Computed values

Ag₈CuNi (space group Cmmm, no. 65), +3% biaxial strain in the (001) plane
functional: DFT-r2SCAN
calculated band gap: 0.0 eV

BaO₃Sn₂ (space group Pnna, no. 52)
functional: DFT-r2SCAN
electron density-of-states effective mass: 2.5 mₑ
effective density of states in the conduction band at room temperature: 1e+20 cm^-3
splitting between the lowest and second-lowest conduction bands: 0.00 eV
hole effective mass mp*: 0.60 mₑ
hole density-of-states effective mass: 1.1 mₑ
effective density of states in the valence band at room temperature: 2.9e+19 cm^-3

Cs₂GaTe₄Tl (space group C2, no. 5)
functional: DFT-HSE06
calculated lowest direct bandgap: 1.92 eV
bandgap calculated with spin–orbit coupling (SOC): 1.46 eV

Fm-3m ThGe(100) on Cmc21 BaZnF4(010)
functional: r2SCAN+rVV10
remark: this method failed a lab check: work of separation
separation work: 0.86 J m⁻²